Simulation summary

formula & space group & functional & colour CIELAB (L*) & colour CIELAB (a*) & colour CIELAB (b*) & colour CIELAB (C*) \\
\hline
Cu$_{2}$USi$_{2}$ & I4/mmm, no. 139 & r2SCAN meta-GGA & 76 & 1 & 2 & 3 \\